At the r2SCAN level, AlGe2Sr2 (C2/m, No. 12) shows an energy above hull of 72 meV/atom, a cohesive energy of 3.54 eV/atom, a states at Fermi level of 0.40 per eV per atom, an unenhanced Sommerfeld coefficient of 4.75 mJ/(mol K²) and a density of 4.25 g/cm³. At the PBEsol+DMFT level, a (100)-oriented slab of Pd2SnTi (film thickness ca. 8 Å, Miller indices {110} referred to the underlying tetragonal lattice) shows an electronic heat capacity coefficient γ of 19.592 mJ/(mol K²). According to r2SCAN+rVV10, BiSbSc2 (R-3m, No. 166) has an energy above hull of 7 meV/atom, a cohesive energy of 4.44 eV/atom, a states at Fermi level of 0.15 per eV per atom, an unenhanced Sommerfeld coefficient of 1.44 mJ/(mol K²), a density of 6.73 g/cm³ and a formation energy with spin-orbit coupling of -0.988 eV/atom. At the r2SCAN level, Pd3ZnIn3 (R-3m) shows an energy above hull of 105 meV/atom, a cohesive energy of 3.46 eV/atom, a states at Fermi level of 0.39 per eV per atom, an unenhanced Sommerfeld coefficient of 6.37 mJ/(mol K²) and a density of 9.37 g/cm³.